Computed values

With DFT (r2SCAN), we obtain for L12 Pd3Fe a unit cell volume (Z = 1) of 57.64 Å³.

Calculations on SrAu2Al2 [I4/mmm] with DFT-PBEsol yield a unit cell volume (10 atoms) of 210.3 Å³ and a volume per atom of 21.03 Å³.

Calculations on Rb3BiSe4 [I-43m] with DFT (r2SCAN) yield a unit cell volume of 586.1 Å³ and a number of atoms in the cell of 16.

With rSCAN, we obtain for ZnBiP [P3m1] a unit cell volume of 64.19 Å³ and a number of atoms in the cell of 3.

Calculations on Ba4GeTeIBr [P2/m] with SevenNet-l3i5 (machine-learned potential) yield a unit cell volume (Z = 1) of 348.4 Å³.

With r2SCAN+rVV10, we obtain for CuCd2GaSe4 [I-42m] a unit cell volume of 396.6 Å³ and a number of atoms in the cell of 16.

Calculations on Ba31O30(OH)Br [I4mm] with PBE0 yield a unit cell volume (Z = 2) of 2739 Å³.

With DFT-PBEsol, we obtain for Mn5Se8 [C2/m] a unit cell volume (Z = 2) of 463.1 Å³ and a volume per atom of 17.81 Å³.

Calculations on La2MnNi3 [R-3m] with DFT (r2SCAN) yield a unit cell volume (hexagonal axes, Z = 3) of 311.9 Å³ and a volume per atom of 17.33 Å³.

Calculations on TaCu2Ga3 [P4/mmm] with DFT (r2SCAN) yield a unit cell volume (6 atoms) of 86.43 Å³.

Calculations on La2Mn2SiO7 [P-421m] with hybrid DFT (HSE06) yield a unit cell volume of 343.4 Å³ and a number of atoms in the cell of 24.

Calculations on C19H16O [Cc] with r2SCAN+rVV10 yield a unit cell volume of 1351 Å³, a number of atoms in the cell of 144 and a volume per atom of 9.380 Å³.

Calculations on LaYAl2O6 [P4/mmm] with DFT (r2SCAN) yield a unit cell volume (10 atoms) of 104.1 Å³.

With DFT (r2SCAN), we obtain for LiNbMoO6 [P-421m] a unit cell volume of 201.8 Å³ and a number of atoms in the cell of 18.

With rev-vdW-DF2, we obtain for MgZn3I8 [P-3m1] a unit cell volume of 390.3 Å³ and a number of formula units Z of 1.

With EAM (force field), we obtain for Cu2Al3 [P-3m1] a unit cell volume of 68.62 Å³ and a number of formula units Z of 1.

Calculations on wolframite-type InVO4 [P2/c] with r2SCAN+SOC yield a unit cell volume of 131.7 Å³ and a number of atoms in the cell of 12.

With DFT (r2SCAN), we obtain for RhAg8 [I4/mmm] a unit cell volume of 302.8 Å³ and a number of atoms in the cell of 18.

With DFT (r2SCAN), we obtain for Ni2Sb3 [P63/mmc] a unit cell volume of 198.1 Å³, a number of formula units Z of 2 and a volume per atom of 19.81 Å³.

Calculations on Cd3Al2GaAs3Se3 [Cm] with PET-OMat-S (machine-learned potential) yield a unit cell volume (Z = 2) of 632.8 Å³.

Calculations on Cd2HgS2Se [I-4m2] with PET-MAD-S 1.6 (machine-learned potential) yield a unit cell volume (Z = 2) of 321.2 Å³.

Calculations on SiNH6F [R3m] with rev-vdW-DF2 (remark: doubtful: two programs disagree under rev-vdW-DF2) yield a unit cell volume (hexagonal axes, 27 atoms) of 276.5 Å³.

With DFT (r2SCAN), we obtain for Pb3Sn2ZnTe6 [C2/m] a unit cell volume of 775.0 Å³ and a number of formula units Z of 2.

Calculations on ZnSnAs2 [R3m] with DFT (LDA) yield a unit cell volume (hexagonal axes, Z = 3) of 290.9 Å³.

With DFT-PBEsol, we obtain for InP [P-6m2] a unit cell volume of 42.11 Å³, a number of formula units Z of 1 and a volume per atom of 21.05 Å³.

Calculations on Sr7LaMnNb15O48 [P1] with DFT (r2SCAN) yield a unit cell volume (Z = 1) of 942.5 Å³ and a volume per atom of 13.09 Å³.

Calculations on Sc3In2Al3N8 [Cm] with DFT-PBE yield a unit cell volume of 347.9 Å³ and a number of formula units Z of 2.

With DFT (r2SCAN), we obtain for Sr2As2O2Se3 [C2] a unit cell volume of 418.7 Å³ and a number of formula units Z of 2.

Calculations on MnPt5 [Cmmm] with DFT-PBEsol yield a unit cell volume (Z = 2) of 176.4 Å³.

With DFT-PBEsol, we obtain for Ti3VC2N2 [R3m] a unit cell volume (hexagonal axes) of 223.9 Å³ and a number of atoms in the cell of 24.

With DFT-PBEsol, we obtain for Sc2GaAlN4 [P3m1] a unit cell volume of 100.2 Å³ and a number of formula units Z of 1.

Calculations on Mn3N [P4/nmm] with DFT (r2SCAN) yield a unit cell volume of 93.68 Å³ and a number of atoms in the cell of 8.